Computed values

compound & space group & functional & unit-cell volume (4 atoms) [Å³] \\
\hline
tetragonal ZrTaC$_{2}$ & P4/mmm, #123 & PBE & 48.14 \\